Task: estimate the DFT-r2SCAN result for Rh3Ga2Al2 [R-3m].
Answer: worst-axis ρ0λ 18.0 ×10⁻¹⁶ Ω m²

Q: What does r2SCAN with spin–orbit coupling give for tetragonal La2MnIr3Sb4 [P-4m2, tetragonal]?
A: The spin contribution to the magnetization is 0.21 T.

Task: estimate the r2SCAN+rVV10 result for trigonal BaGaSb [P3m1, trigonal] (at 600 K).
Answer: phonon frequency below which 50% of the heat is carried 53 cm-1 and phonon frequency below which 90% of the heat is carried 89 cm-1

Q: What does r2SCAN+rVV10 give for trigonal CoPt2Te6 [P-31m, trigonal]?
A: The enthalpy of formation is -0.4 eV/atom.

Task: estimate the r2SCAN+rVV10 result for triclinic C20H22N4O6S2 [P-1, triclinic].
Answer: average Bader volume of C 9.6 Å3, average Bader volume of H 6.0 Å3, average Bader volume of O 18.2 Å3, average Bader volume of N 13.4 Å3 and average Bader volume of S 17.1 Å3

Task: estimate the DFT-r2SCAN result for tetragonal YbClF [P4/nmm, tetragonal].
Answer: enthalpy of formation -3.4 eV/atom

Task: estimate the GW (G₀W₀@HSE06) result for tetragonal Rb2BeO2 [I4/mmm, tetragonal] (on the lattice of K2BeO2).
Answer: computed minimum vertical band gap 5.642 eV

Task: estimate the DFT-r2SCAN result for orthorhombic HgP2 [Pna21, orthorhombic].
Answer: refractive index for light polarized along the a axis 3.422, refractive index for light polarized along the b axis 3.429 and refractive index nc (E ∥ c) 3.390

Q: What does DFT-r2SCAN give for orthorhombic Ca2PdCuAl4 [Amm2, orthorhombic]?
A: The elastic stiffness constant C11 is 124 GPa, the elastic stiffness constant C12 is 57.1 GPa, the elastic stiffness constant C13 is 22.7 GPa, the elastic stiffness constant C22 is 146 GPa, the elastic stiffness constant C23 is 39.1 GPa and the elastic stiffness constant C33 is 75.7 GPa.

Q: What does r2SCAN+rVV10 give for monoclinic Ba3SrCa2Te6 [C2/m, monoclinic] (at 600 K)?
A: The 50% thermal conductivity accumulation frequency at 100 nm grain size is 48 cm-1 and the 90% thermal conductivity accumulation frequency at 100 nm grain size is 87 cm-1.

Task: estimate the DFT-HSE06 result for a F_O-Y_Hf pair in o-hafnium(IV) oxide [Pca21, orthorhombic].
Answer: donor level (0/+) above Ev 0.43 eV, donor level (0/+) below Ec 5.66 eV, transition level (2-/0) above Ev 5.63 eV and transition level (2-/0) below Ec 0.45 eV

Task: estimate the SevenNet-0 (machine-learned potential) result for a neutral Ga_i center in monoclinic ordered In0.25Ga0.125Al0.625N [Cm, monoclinic] (32-atom cell, from the pure elements).
Answer: formation enthalpy 5.8 eV

Q: What does DFT-r2SCAN give for monoclinic Cu3Sc2(SeO3)6 [P21/c, monoclinic]?
A: The enthalpy of formation is -1.3 eV/atom.

Measurements on KAlSi3O8 (P-1) find a refractive index of 1.522 (microcline, at 589 nm) and a size of the birefringence of 0.008 (microcline, at 589 nm, approximate value).
Q: What does DFT-HSE06 give for KAlSi3O8 [P-1]?
A: The high-frequency dielectric constant ε∞ is 2.27, the refractive index is 1.51, the birefringence is 0.008, the normal-incidence reflectance below the band gap is 0.041 and the electronic polarizability is 12.9 Å³ per formula unit.

Task: estimate the HSE06 with spin–orbit coupling result for mobile holes (h⁺) in triclinic Cs2Hg3Sn2S8 [P-1, triclinic].
Answer: Seebeck coefficient α for a doping density of 1e+18/cm³ at 900 K 736 uV/K, Seebeck coefficient α for a doping density of 1e+19/cm³ at 900 K 538 uV/K, Seebeck coefficient α for a doping density of 1e+20/cm³ at 900 K 341 uV/K and Seebeck coefficient α for a doping density of 1e+21/cm³ at 900 K 158 uV/K

Q: What does DFT-r2SCAN give for LaMg4Cu2 [P42/mnm]?
A: The average QTAIM charge of La is 1.30 e, the average QTAIM charge of Mg is 1.25 e and the average QTAIM charge of Cu is -3.16 e.

Measurements on Cs2WCl6 (Fm-3m) find a formation enthalpy of -1446 kJ/mol (298 K, combustion calorimetry).
Task: estimate the r2SCAN+U+rVV10 result for vacancy-ordered double perovskite Cs2WCl6 [Fm-3m].
Answer: enthalpy of formation -1.7 eV/atom

Q: What does r2SCAN+rVV10 and HSE06 give for monoclinic Ag(BF4)2 [C2/m, monoclinic]?
A: The maximum polar LO phonon wavenumber is 1272 cm-1.

Q: What does DFT-r2SCAN give for tetragonal Ag2InBSe4 [I-4, tetragonal] (at 300 K)?
A: The median mean free path of heat-carrying phonons is 3.3 nm, the median group velocity of heat-carrying phonons is 1.2 km/s and the median lifetime of heat-carrying phonons is 3.2 ps.

Q: What does r2SCAN+rVV10 give for rhombohedral TlSrSBr [R3m, rhombohedral]?
A: The hull distance is 47 meV per atom, the atomization energy per atom is 3.89 eV/atom, the ρ is 5.26 g/cc and the formation energy with SOC is -1.637 eV/atom.

Task: estimate the r2SCAN+U shifted to the HSE06 gap result for tetragonal VO(H2PO4)2 [P4/ncc, tetragonal].
Answer: n∞ 1.67, high-frequency dielectric constant ε∞ 2.77, 589 nm refractive index 1.68, birefringence Δn at long wavelengths 0.108, birefringence Δn at 589 nm 0.119 and Abbe value 51

Q: What does r2SCAN+U give for tetragonal CaMg14MnO16 [P4/mmm, tetragonal]?
A: The modulus of elasticity in shear is 122 GPa and the E is 292 GPa.

Q: What does DFT-HSE06 give for trigonal InGa2N3 [P3m1, trigonal] (+2.4% biaxial strain in the (0001) plane)?
A: The computed minimum vertical band gap is 1.484 eV.

Task: estimate the DFT-r2SCAN result for tetragonal Sc3Au2 [P4/mbm, tetragonal].
Answer: logarithmic derivative of the magnetic moment with respect to volume -1.48 and bulk modulus B 98.7 GPa